We ran PBE on Au6USrSi2 [P4mm, no. 99] and found that its unit-cell volume is 212.5 Å³ and its number of atoms in the cell is 10.